We ran r2SCAN+rVV10 on UOAt (P4/nmm) and found that its effective density of valence states at 300 K is 2e+20 per cm³, its distance to the next valence band of its spin is 0.00 eV and its distance to the valence top of the other spin is 2.68 eV.
When trigonal TiGdSbO6 (P312) is calculated with r2SCAN, the effective density of valence states at 300 K is 5.5e+20 per cm³, the distance to the next valence band of its spin is 0.00 eV and the distance to the valence top of the other spin is 0.06 eV.